crystal & symmetry & system & method & result \\
\hline
(011)-oriented RuSbAs surface & No. 31 & top layer half a layer of Sb, then Sb and Ru, from the bulk band edges & r2SCAN & surface electron affinity 4.46 eV \\
lead hexaselenohypodiphosphate & No. 14 & - & r2SCAN+rVV10 & elastic constant (C44) 23.6 GPa; elastic constant (C55) 21.0 GPa; elastic constant (C66) 16.6 GPa; elastic constant (C15) -3.4 GPa; elastic constant (C25) -0.1 GPa; elastic constant (C35) 3.3 GPa \\
PuBa$_2$SbO$_6$ & No. 87 & - & r2SCAN & net magnetic moment 0.50 μB/atom \\
Mg3TeO6 & R-3 & - & r2SCAN & highest mode slope 6.1 cm-1/GPa; highest mode Gruneisen parameter 1.08; least Gruneisen parameter of modes from 50 cm-1 0.2; bulk modulus 137 GPa \\